{"compound": "Zr(10-10) (P6₃/mmc)/Cu₂HgSiSe₄(110) (Pmn2₁) interface", "method": "r2SCAN+rVV10", "remark": "this method failed a lab check: work of separation", "work of separation [J/m²]": 2.66}
{"compound": "Y2RhIrSi2", "space_group": "Pmc21", "method": "DFT (r2SCAN)", "shear modulus [GPa]": 73.6, "Young's modulus [GPa]": 188, "Poisson ratio": 0.28, "density [g/cm³]": 8.16, "hydrostatic bulk modulus [GPa]": 140, "universal anisotropy index": 0.68}
{"compound": "ScLi₂CsI₆", "space_group": "No. 148", "method": "r2SCAN+rVV10", "mean electron mass [m_e]": 5.30}
{"compound": "Al₃Ga₂Ag₂", "space_group": "No. 2", "method": "DFT (r2SCAN)", "interband ε2 (0.5 eV)": 139, "interband ε2 (0.75 eV)": 78, "interband ε2 (1 eV)": 55, "interband ε2 (1.25 eV)": 39, "interband ε2 (1.5 eV)": 31, "interband ε2 (2 eV)": 23}
{"compound": "C₁₄H₁₂N₂O₄Pb", "space_group": "No. 2", "method": "r2SCAN+rVV10", "hole mass (at 16° from [1−10]) [m_e]": 11, "hole mass (at 13° from a) [m_e]": 48}
{"compound": "NdNaS₂", "space_group": "No. 166", "system": "n-type carriers", "method": "r2SCAN + spin-orbit coupling", "highest power factor over relaxation time (300 K) [×10¹⁰ W/(m K² s)]": 12, "highest power factor over relaxation time (600 K) [×10¹⁰ W/(m K² s)]": 33, "highest power factor over relaxation time (900 K) [×10¹⁰ W/(m K² s)]": 59}
{"compound": "AgLa₅Se₈", "space_group": "No. 82", "system": "n-type carriers", "method": "HSE06 + spin-orbit coupling", "Seebeck coefficient at 900 K (doping 1e+18 per cm³) [μV/K]": -614, "Seebeck coefficient at 900 K (doping 1e+19 per cm³) [μV/K]": -417, "Seebeck coefficient at 900 K (doping 1e+20 per cm³) [μV/K]": -233, "Seebeck coefficient at 900 K (doping 1e+21 per cm³) [μV/K]": -116}
{"compound": "SnNiSbO₆", "space_group": "No. 15", "method": "r2SCAN+U", "isochoric specific heat at 298 K [J/(g K)]": 0.429}
{"compound": "YSi2", "space_group": "P6/mmm", "method": "DFT (r2SCAN)", "interband ε2 (0.5 eV)": 23, "interband ε2 (0.75 eV)": 25, "interband ε2 (1 eV)": 34, "interband ε2 (1.25 eV)": 39, "interband ε2 (1.5 eV)": 41, "interband ε2 (2 eV)": 21}
{"compound": "WZn₂CuO₆", "space_group": "No. 14", "method": "r2SCAN+U", "electrons per atom (filled shells, O 2p)": 5.1, "band centre from the valence band top (filled shells, O 2p) [eV]": -2.82}
{"compound": "Ba₆Si₅N₂", "space_group": "No. 59", "method": "DFT (r2SCAN)", "states at the Fermi level [per eV per atom]": 0.21}
{"compound": "La2Ni2Zn", "space_group": "C2/c", "method": "DFT (r2SCAN)", "interband ε2 (0.5 eV)": 85, "interband ε2 (0.75 eV)": 55, "interband ε2 (1 eV)": 42, "interband ε2 (1.25 eV)": 37, "interband ε2 (1.5 eV)": 31, "interband ε2 (2 eV)": 22}
{"compound": "BeGe₂P₂", "space_group": "No. 164", "method": "r2SCAN+rVV10", "net moment [μB/atom]": 0.00}
{"compound": "Ni₂Ca₂O₅", "space_group": "No. 55", "method": "PBEsol+DMFT at 600 K, paramagnetic", "largest instantaneous local moment along one axis by DMFT [μB]": 1.39, "paramagnet's largest lasting local moment along one axis by DMFT [μB]": 0.81, "paramagnet's gap by DMFT [eV]": 0.0}
{"compound": "Ni2PdPt9", "space_group": "P4/mmm", "method": "DFT (r2SCAN)", "nearest neighbours (Ni–Pt) [Å]": 2.70, "nearest neighbours (Pt–Pt) [Å]": 2.72, "nearest neighbours (Pd–Pt) [Å]": 2.75}
{"compound": "BiRbSTe", "space_group": "No. 160", "method": "DFT (r2SCAN)", "mean electron mass [m_e]": 0.19}
{"compound": "chalcopyrite CuBS₂", "system": "+1% strain along the [110] axis, no transverse cell relaxation", "method": "DFT (r2SCAN)", "lowest optical phonon at the zone centre (negative if imaginary) [cm⁻¹]": 101.0, "mean electronic relative permittivity": 7.757, "long-wavelength refractive index (mean over directions)": 2.785}
{"compound": "TaPtZnO₆", "space_group": "No. 102", "method": "DFT (r2SCAN)", "shear modulus [GPa]": 70.9, "Young's modulus [GPa]": 191, "Poisson ratio": 0.34, "density [g/cm³]": 8.86, "hydrostatic bulk modulus [GPa]": 201, "universal anisotropy index": 2.2}
{"compound": "GaClBr2", "space_group": "P1", "method": "PET-MAD-S 1.6+D3(BJ) (machine-learned potential)", "energy of formation [eV/atom]": -1.18}
{"compound": "Hf2InN", "space_group": "R-3m", "method": "DFT (r2SCAN)", "resistivity times mean free path along worst axis [×10⁻¹⁶ Ω m²]": 17.1}
{"compound": "Ni₂Ca₃Ge₂", "space_group": "No. 57", "method": "DFT (r2SCAN)", "resistivity times mean free path along worst axis [×10⁻¹⁶ Ω m²]": 147}
{"compound": "zircon scandium vanadate", "system": "substitutional rhenium on the vanadium site (Re_V), site fraction 1/8", "method": "DFT (r2SCAN)", "net spin moment of the cell [μB]": 2}
{"compound": "KAuI₄O₁₂", "space_group": "No. 5", "system": "oxygen vacancy (V_O), Wyckoff 4c, x = 0.03, y = 0.43, z = 0.2, at equilibrium with the competing phases the host would decompose into", "method": "r2SCAN with HSE06 band edges", "remark": "further charges may be stable", "formation energy with Fermi level in mid gap [eV]": 1.33}
{"compound": "Sn₃Pt₁₂Mn", "space_group": "No. 123", "method": "DFT (r2SCAN)", "remark": "the magnetic order is undecided", "net moment [μB/atom]": 0.32}